First-principles data

DFT (r2SCAN) predicts that YNbAl in P4/nmm has a states at the Fermi level per eV per atom of its element (Y 4d) of 0.62, a states at the Fermi level per eV per atom of its element (Nb 4d) of 0.68 and a states at the Fermi level per eV per atom of its element (Al 3p) of 0.28.

DFT (r2SCAN) gives Mg8Au2In in C2/m a states at the Fermi level per eV per atom of its element (Au 5d) of 0.030, a states at the Fermi level per eV per atom of its element (In 5s) of 0.072 and a states at the Fermi level per eV per atom of its element (In 5p) of 0.65.

DFT (r2SCAN) predicts that V12MnSi3 in Pmmm has a states at the Fermi level per eV per atom of its element (V 3d) of 0.96, a states at the Fermi level per eV per atom of its element (Mn 3d) of 0.49 and a states at the Fermi level per eV per atom of its element (Si 3p) of 0.12.

DFT (r2SCAN) gives Sr2Pd5Sn3 in Ibam a states at the Fermi level per eV per atom of its element (Sr 4d) of 0.33, a states at the Fermi level per eV per atom of its element (Pd 4d) of 0.21, a states at the Fermi level per eV per atom of its element (Sn 5s) of 0.042 and a states at the Fermi level per eV per atom of its element (Sn 5p) of 0.54.

DFT (r2SCAN) predicts that Hf4NiGe4 in C2/m has a states at the Fermi level per eV per atom of its element (Hf 5d) of 0.70, a states at the Fermi level per eV per atom of its element (Ni 3d) of 0.83, a states at the Fermi level per eV per atom of its element (Ge 4s) of 0.011 and a states at the Fermi level per eV per atom of its element (Ge 4p) of 0.12.

DFT (r2SCAN) gives Ca5YbO6 in C2/m a states at the Fermi level per eV per atom of its element (Ca 3d) of 0.010, a states at the Fermi level per eV per atom of its element (Yb 5d) of 0.003, a states at the Fermi level per eV per atom of its element (Yb 4f) of 2.68 and a states at the Fermi level per eV per atom of its element (O 2p) of 0.004.

DFT (r2SCAN) predicts that MgNiIr4Ga2 in P4/mmm has a states at the Fermi level per eV per atom of its element (Ni 3d) of 0.74, a states at the Fermi level per eV per atom of its element (Ir 5d) of 0.34, a states at the Fermi level per eV per atom of its element (Ga 4s) of 0.018 and a states at the Fermi level per eV per atom of its element (Ga 4p) of 0.098.

DFT (r2SCAN) predicts that Sr7Au3 in P63mc has a states at the Fermi level per eV per atom of its element (Sr 4d) of 0.70 and a states at the Fermi level per eV per atom of its element (Au 5d) of 0.037.

DFT (r2SCAN) gives LaPtCuGe2 in I-4m2 a states at the Fermi level per eV per atom of its element (La 5d) of 0.52, a states at the Fermi level per eV per atom of its element (La 4f) of 0.084, a states at the Fermi level per eV per atom of its element (Pt 5d) of 0.27, a states at the Fermi level per eV per atom of its element (Cu 3d) of 0.13, a states at the Fermi level per eV per atom of its element (Ge 4s) of 0.044 and a states at the Fermi level per eV per atom of its element (Ge 4p) of 0.28.

r2SCAN+rVV10 gives Rb3Ce3MgSe8 in R-3m a states at the Fermi level per eV per atom of its element (Ce 5d) of 0.006, a states at the Fermi level per eV per atom of its element (Ce 4f) of 4.66 and a states at the Fermi level per eV per atom of its element (Se 4p) of 0.004.

DFT (r2SCAN) predicts that TiTa5Fe6 in Immm has a states at the Fermi level per eV per atom of its element (Ti 3d) of 0.45, a states at the Fermi level per eV per atom of its element (Ta 5d) of 0.58 and a states at the Fermi level per eV per atom of its element (Fe 3d) of 0.45.

DFT (r2SCAN) predicts that PuPd2GeSi in I4mm has a states at the Fermi level per eV per atom of its element (Pu 6d) of 0.59, a states at the Fermi level per eV per atom of its element (Pu 5f) of 2.00, a states at the Fermi level per eV per atom of its element (Pd 4d) of 0.35, a states at the Fermi level per eV per atom of its element (Ge 4s) of 0.037, a states at the Fermi level per eV per atom of its element (Ge 4p) of 0.36 and a states at the Fermi level per eV per atom of its element (Si 3p) of 0.34.

DFT (r2SCAN) predicts that ScRhPdBi in F-43m has a states at the Fermi level per eV per atom of its element (Sc 3d) of 0.48, a states at the Fermi level per eV per atom of its element (Rh 4d) of 0.65, a states at the Fermi level per eV per atom of its element (Pd 4d) of 0.30, a states at the Fermi level per eV per atom of its element (Bi 6s) of 0.097 and a states at the Fermi level per eV per atom of its element (Bi 6p) of 0.47.

DFT (r2SCAN) gives Sr3Pd2Zn4 in C2/m a states at the Fermi level per eV per atom of its element (Sr 4d) of 0.56, a states at the Fermi level per eV per atom of its element (Pd 4d) of 0.13 and a states at the Fermi level per eV per atom of its element (Zn 3d) of 0.006.

r2SCAN+rVV10 predicts that AgTi2Te4 in P-1 has a states at the Fermi level per eV per atom of its element (Ag 4d) of 0.038, a states at the Fermi level per eV per atom of its element (Ti 3d) of 0.32, a states at the Fermi level per eV per atom of its element (Te 5s) of 0.003 and a states at the Fermi level per eV per atom of its element (Te 5p) of 0.12.

DFT (r2SCAN) predicts that Ti2Mo in C2/m has a states at the Fermi level per eV per atom of its element (Ti 3d) of 1.03 and a states at the Fermi level per eV per atom of its element (Mo 4d) of 0.51.

DFT (r2SCAN) predicts that ZnInGa in F-43m has a states at the Fermi level per eV per atom of its element (Zn 3d) of 0.013, a states at the Fermi level per eV per atom of its element (In 5s) of 0.10, a states at the Fermi level per eV per atom of its element (In 5p) of 0.32, a states at the Fermi level per eV per atom of its element (Ga 4s) of 0.093 and a states at the Fermi level per eV per atom of its element (Ga 4p) of 0.36.

DFT (r2SCAN) gives LiRhPtGa in F-43m a states at the Fermi level per eV per atom of its element (Rh 4d) of 0.51, a states at the Fermi level per eV per atom of its element (Pt 5d) of 0.22, a states at the Fermi level per eV per atom of its element (Ga 4s) of 0.041 and a states at the Fermi level per eV per atom of its element (Ga 4p) of 0.18.

DFT (r2SCAN) gives Sc5Mg2Rh2In in P4/mbm a states at the Fermi level per eV per atom of its element (Sc 3d) of 0.99, a states at the Fermi level per eV per atom of its element (Rh 4d) of 0.14, a states at the Fermi level per eV per atom of its element (In 5s) of 0.015 and a states at the Fermi level per eV per atom of its element (In 5p) of 0.44.

DFT (r2SCAN) gives Sr4CuAg3 in Pmm2 a states at the Fermi level per eV per atom of its element (Sr 4d) of 0.71, a states at the Fermi level per eV per atom of its element (Cu 3d) of 0.052 and a states at the Fermi level per eV per atom of its element (Ag 4d) of 0.030.

DFT (r2SCAN) predicts that Sr3PdGa3 in C2/m has a states at the Fermi level per eV per atom of its element (Sr 4d) of 0.57, a states at the Fermi level per eV per atom of its element (Pd 4d) of 0.21, a states at the Fermi level per eV per atom of its element (Ga 4s) of 0.028 and a states at the Fermi level per eV per atom of its element (Ga 4p) of 1.02.

DFT (r2SCAN) gives V2AuAl in P4/mmm a states at the Fermi level per eV per atom of its element (V 3d) of 0.54, a states at the Fermi level per eV per atom of its element (Au 5d) of 0.079 and a states at the Fermi level per eV per atom of its element (Al 3p) of 0.19.

DFT (r2SCAN) gives Hf2CoGe2 in C2/m a states at the Fermi level per eV per atom of its element (Hf 5d) of 0.67, a states at the Fermi level per eV per atom of its element (Co 3d) of 1.01, a states at the Fermi level per eV per atom of its element (Ge 4s) of 0.013 and a states at the Fermi level per eV per atom of its element (Ge 4p) of 0.15.

DFT (r2SCAN) predicts that CaMn6GaGe5 in P-6m2 has a states at the Fermi level per eV per atom of its element (Ca 3d) of 0.22, a states at the Fermi level per eV per atom of its element (Mn 3d) of 0.58, a states at the Fermi level per eV per atom of its element (Ga 4s) of 0.026, a states at the Fermi level per eV per atom of its element (Ga 4p) of 0.15, a states at the Fermi level per eV per atom of its element (Ge 4s) of 0.024 and a states at the Fermi level per eV per atom of its element (Ge 4p) of 0.23.

r2SCAN+U gives CsV3F9 in P6/mmm a states at the Fermi level per eV per atom of its element (V 3d) of 1.08 and a states at the Fermi level per eV per atom of its element (F 2p) of 0.042.

DFT (r2SCAN) predicts that Ba3Pt2InO9 in P63/mmc has a states at the Fermi level per eV per atom of its element (Ba 5d) of 0.077, a states at the Fermi level per eV per atom of its element (Pt 5d) of 1.41, a states at the Fermi level per eV per atom of its element (In 5s) of 0.002, a states at the Fermi level per eV per atom of its element (In 5p) of 0.013 and a states at the Fermi level per eV per atom of its element (O 2p) of 0.50.

DFT (r2SCAN) predicts that Ti2MoSi2 in P4/mbm has a states at the Fermi level per eV per atom of its element (Ti 3d) of 0.45, a states at the Fermi level per eV per atom of its element (Mo 4d) of 0.49 and a states at the Fermi level per eV per atom of its element (Si 3p) of 0.073.

DFT (r2SCAN) gives ThMgSn in I4/mmm a states at the Fermi level per eV per atom of its element (Th 6d) of 0.58, a states at the Fermi level per eV per atom of its element (Th 5f) of 0.22, a states at the Fermi level per eV per atom of its element (Sn 5s) of 0.016 and a states at the Fermi level per eV per atom of its element (Sn 5p) of 0.16.

DFT (r2SCAN) gives HfZrTi in P63/mmc a states at the Fermi level per eV per atom of its element (Hf 5d) of 0.46, a states at the Fermi level per eV per atom of its element (Zr 4d) of 0.56 and a states at the Fermi level per eV per atom of its element (Ti 3d) of 0.91.

DFT (r2SCAN) gives SrAu2In2 in P4/nmm a states at the Fermi level per eV per atom of its element (Sr 4d) of 0.51, a states at the Fermi level per eV per atom of its element (Au 5d) of 0.083, a states at the Fermi level per eV per atom of its element (In 5s) of 0.055 and a states at the Fermi level per eV per atom of its element (In 5p) of 0.56.

DFT (r2SCAN) gives LaAg2 in Cmcm a states at the Fermi level per eV per atom of its element (La 5d) of 0.97, a states at the Fermi level per eV per atom of its element (La 4f) of 0.13 and a states at the Fermi level per eV per atom of its element (Ag 4d) of 0.037.

DFT (r2SCAN) gives Ag7Au5 in Pmm2 a states at the Fermi level per eV per atom of its element (Ag 4d) of 0.039 and a states at the Fermi level per eV per atom of its element (Au 5d) of 0.085.